Calculated properties

formula  theory  remark  unrelaxed W_sep [J/m^2]  interfacial spacing [Å]  WF of the contact [eV]  shift of the vacuum level caused by the 2D overlayer [eV]
HfN(100)/ML GaS junction  r²SCAN+rVV10  the sheet didn't stay whole  1.91  2.69  2.25  1.83
monolayer GeS on Al(111)  r²SCAN+rVV10  -  0.572  2.80  4.11  0.101
monolayer MoSSe (S side down) on Co(0001)  r²SCAN+rVV10  -  1.29  2.15  5.13  -0.904
Ag(111)/ML GaS junction  r²SCAN+rVV10  -  0.437  2.89  4.58  -0.544